compound  symmetry  theory  remark  result
ScPdGa2  Pnma  r2SCAN  -  modulus of the palladium nuclear quadrupole coupling e²Qq/h 54.9 MHz; highest Pd NQR frequency 15.8 MHz
4H-SnSe2  P63mc  r2SCAN + spin-orbit coupling  The undoped crystal's own electrons and holes change the coefficient by 10 μV/K or more up to 10¹⁸ per cm³ at 600 K and up to 10¹⁹ at 900 K, and the second set's often at heavier doping and lower temperature too. Those values, of which some even have their sign reversed, hang on the gap, and on giving electrons and holes the same relaxation time. r2SCAN usually makes a gap too narrow. HSE06 gives these bands a gap of 1.03 eV  intrinsic Seebeck coefficient at 600 K with DOS scattering -605 uV/K; intrinsic Seebeck coefficient at 900 K with DOS scattering -416 uV/K
TiTeO3F2  P21/m  r2SCAN+rVV10  -  convex hull distance ΔE_hull 0.0 meV/atom; E_coh 5.08 eV per atom; mass per unit volume 4.53 g cm⁻³; formation energy E_f calculated with spin–orbit coupling (SOC) -2.540 eV per atom
CuIn5Se8  F-43m  r2SCAN+rVV10  -  shortest Cu–Se bond length 2.45 Å; shortest In–Se bond length 2.61 Å